Formula & Symmetry & Case & Theory & 100 × F$_{cubic}$/F$_{harmonic}$ at classical thermal displacements & Percentage of the inverse lifetime of heat-carrying phonons due to four-phonon collisions & Wave-like tunneling share of κ$_{L}$ in percent \\
\hline
Ba$_{2}$Y(CO$_{3}$)$_{2}$F$_{3}$ & Pbcn & at 300 K & r2SCAN & 14 & 15 & 23 \\
ZnIn2SnSb4 & I-42m & at 600 K & r2SCAN+rVV10 & 27 & 30 & 3 \\